Computed values

Compound  Space group  System  Theory  Remark  m_e* [mₑ]  expt.
As2Cs3NdO6  #164  -  r2SCAN  -  1.60  -
Mg2Zn4SeTe5  P3m1  -  TASK  -  0.26  -
RbSiH3  P21/m  -  PBEsol  -  0.90  -
chalcopyrite ZnSiP2  I-42d  -0.8% biaxial strain in the (001) plane  PBEsol  doubtful  0.31  unstrained ZnSiP2 (I-42d): electron mass 0.11 m_e (300 K, Hall effect)
CuLi5O8P2  #6  -  r2SCAN  -  0.58  -
MgO4Sn3  #25  -  LDA  doubtful: the gap is so narrow that the bands may be inverted  0.38  -
GaBN2  P3m1  +2% biaxial strain in the (0001) plane  SCAN  -  0.32  -
KBaPaO4  I4mm  -  r2SCAN  -  38.00  -
ZnCO3 (zinc(II) carbonate)  #62  -  r2SCAN  -  1.50  -
C9H20O4S2  #2  -  r²SCAN+rVV10  -  1.00  -
MgWF6  R-3  -  r²SCAN+U  -  42.00  -
N2OZr2  #1  -  r2SCAN  -  0.71  -
C12H4Cl8CrN2  #15  -  r²SCAN+rVV10  -  6.20  -
MnP2S6  C2  -  r²SCAN+rVV10  -  3.50  -
O6RhSr2Zn  #148  -  r2SCAN  -  1.80  -
YAl2B28  P1  -  r2SCAN  -  0.64  -